First-principles data

- ZrSn2O6 (space group P42/mnm), temperature: 300: DFT (r2SCAN) r2SCAN-BTE phonon thermal conductivity at 300 K, maximised over all directions 29.58 W/mK, average LTC at 300 K excluding isotope scattering, from r2SCAN Boltzmann transport calculations 25.98 W/mK, fractional four-phonon contribution to the inverse lifetime of heat-carrying phonons at 300 K from Boltzmann transport theory at the r2SCAN level 3.8 %, r2SCAN BTE mean free path Λ50 at 50% thermal conductivity accumulation at 300 K 78.9 nm, BTE-calculated LTC along the a axis at 300 K using r2SCAN 22.74 W/mK, phonon thermal conductivity along b at 300 K from r²SCAN Boltzmann transport calculations 22.74 W/mK
- TlCuSe4 (space group Pna21): r2SCAN+rVV10 r2SCAN-BTE phonon thermal conductivity at 300 K, maximised over all directions 0.50 W/mK